Rb2Cu2ZrS4 [No. 12]; r²SCAN; cell volume V 395.1 Å³; number of atoms in the cell 18
FeCoPt [No. 107]; PBEsol; cell volume V 74.52 Å³; number of formula units Z 2